Computed values

LiHBrI (Pm)
functional: r²SCAN
average electron effective mass: 0.37 m0

C$_{8}$H$_{14}$O$_{2}$N$_{2}$ (P-1)
functional: r2SCAN+rVV10
average electron effective mass: 5.60 m0

Sr$_{2}$MnHfSe$_{5}$ (Cmc2$_{1}$)
functional: r2SCAN+rVV10
average electron effective mass: 0.49 m0

Rb$_{3}$Dy$_{2}$TmS$_{6}$ (C2/m)
functional: r2SCAN+rVV10
average electron effective mass: 0.53 m0

SrGaOsO6 (P312)
functional: r²SCAN
average electron effective mass: 3.00 m0

Ge2S3Se (Cm)
functional: vdW-DF-C09
average electron effective mass: 0.46 m0

TlFe(PO$_{4}$)$_{2}$ (C2/m)
functional: r2SCAN+U
average electron effective mass: 1.80 m0

Cs$_{3}$AgBr$_{4}$ (Pm-3m)
functional: WC
average electron effective mass: 0.36 m0

HgZn$_{2}$Te$_{3}$ (Cc)
functional: PBEsol
average electron effective mass: 0.04 m0

AgPd(SO$_{4}$)$_{2}$ (C2/m)
functional: r²SCAN
average electron effective mass: 2.10 m0

KCoZnH$_{6}$ (P312)
functional: r²SCAN
average electron effective mass: 1.30 m0

LiCrF$_{4}$ (I4$_{1}$md)
functional: r2SCAN+U
average electron effective mass: 9.40 m0

Y$_{2}$C$_{3}$N$_{6}$ (C2/m)
functional: PBEsol
average electron effective mass: 0.78 m0

C$_{28}$H$_{14}$S$_{2}$ (P-1)
functional: HSE06+D3
remark: doubtful
average electron effective mass: 6.88 m0

In2Al2STe3 (P3m1), -1% biaxial strain in the (0001) plane
functional: rev-vdW-DF2
average electron effective mass: 0.13 m0

cubic cesium lead tribromide (Pm-3m), uniaxial strain ε = +0.5% along [110]
functional: r²SCAN
average electron effective mass: 0.23 m0

Rb$_{2}$CaBrCl$_{3}$ (Immm)
functional: r2SCAN+rVV10
average electron effective mass: 0.46 m0

NaSnF$_{2}$Cl (P2$_{1}$/m)
functional: PBEsol
remark: doubtful
average electron effective mass: 0.80 m0

Rb2ZnSe2 (Ibam)
functional: r2SCAN+rVV10
average electron effective mass: 0.26 m0

Rb2TeOF4 (Cmcm)
functional: r²SCAN
average electron effective mass: 2.00 m0

Ba$_{2}$Zn$_{2}$P$_{3}$ (C2/m)
functional: r2SCAN+rVV10
average electron effective mass: 0.48 m0

BaZn$_{3}$V$_{2}$O$_{8}$(OH)$_{2}$ (R-3m)
functional: r²SCAN
average electron effective mass: 3.60 m0

RbMg$_{4}$Sb$_{3}$ (P4/mmm)
functional: MS2
average electron effective mass: 0.38 m0

Sr$_{3}$Ca$_{3}$As$_{4}$P$_{2}$ (P-62m)
functional: HISS+SOC
average electron effective mass: 0.22 m0

AgPdCl3 (C2/m)
functional: r2SCAN+rVV10
average electron effective mass: 1.20 m0

Tl$_{4}$PuSe$_{4}$ (C2/m)
functional: r2SCAN+rVV10
average electron effective mass: 6.70 m0

InAl4As4Sb (Imm2)
functional: r²SCAN
average electron effective mass: 0.19 m0

La$_{2}$GeBr$_{2}$ (P-3m1)
functional: MS0
average electron effective mass: 0.33 m0

KSrAs (F-43m)
functional: HSE06
average electron effective mass: 0.21 m0

AgC2N3 (Pnma), at 2 GPa
functional: r²SCAN
remark: doubtful
average electron effective mass: 0.71 m0

Al2Ga2SbAs3 (Pmm2)
functional: MGGAC
average electron effective mass: 0.18 m0

CsRb4H5 (Immm)
functional: r2SCAN+rVV10
average electron effective mass: 0.67 m0